DFT results

Formula, Symmetry, Theory, Remark, Magnetic moment per formula unit [μB]
cubic FeW3, "Fm-3m, cubic", OFR2, not the ground state, 1.87
hexagonal LaNiZn, "P-62m, hexagonal", r2SCAN meta-GGA, -, 0.00
monoclinic S4ScSiTl, "C2/m, monoclinic", r2SCAN meta-GGA, -, 0.00
Mo2O3, Immm, r2SCAN+U, -, 0.00
orthorhombic H2Hf3Mg2N8Ta2, "Fmmm, orthorhombic", r2SCAN meta-GGA, -, 0.00
monoclinic Cu2MgSe3SiTe, "Cm, monoclinic", r2SCAN+rVV10, -, 0.00
trigonal GaGe3HTe4, "P3m1, trigonal", r2SCAN+D4, -, 0.00
orthorhombic GeSc5Si2, "Cmcm, orthorhombic", r2SCAN meta-GGA, -, 0.00
orthorhombic CoFePd2, "Pmmm, orthorhombic", r2SCAN meta-GGA, another spin order may be lower, 5.98
rhombohedral O3SbTi, "R3m, rhombohedral", vdW-DF-cx, another spin order may be lower, 1.00
β-NaFeO2-type lithium gallium diselenide, -, r2SCAN meta-GGA, -, 0.00
HfFe5, F-43m, rVV10, -, 10.40
Te3SeO8, P-1, HSE06+D3, -, 0.00
monoclinic CaCoO6Si2, "C2/c, monoclinic", PBE+U, other calculations of this phase find no net moment, 3.0
trigonal C14Mg13N28Rh, "P-3m1, trigonal", DFT (PBEsol), -, 1.00
tetragonal LuNi2B2C (lutetium nickel borocarbide), "I4/mmm, tetragonal", BLYP, -, 0.00
monoclinic C3Cr2Nb2, "C2/m, monoclinic", DFT (PBEsol), -, 0.00
cubic BCo6Cr6, "Fd-3m, cubic", DFT (PBE), -, 0.00
orthorhombic Bi2CdO, "Pmna, orthorhombic", r2SCAN meta-GGA, -, 0.00
monoclinic As2In2ORb2, "C2/m, monoclinic", r2SCAN+rVV10, -, 0.00
layered perovskite MoO4Sr2, "I4/mmm, tetragonal", r2SCAN meta-GGA, -, 0.00
monoclinic MnNbO6Pb2, "Cm, monoclinic", r2SCAN+U, -, 0.00
rhombohedral Ag3BiSe3, "R3c, rhombohedral", r2SCAN+rVV10, -, 0.00
MgSm2Y, P4mm, DFT (PBEsol), another spin order may be lower, 13.16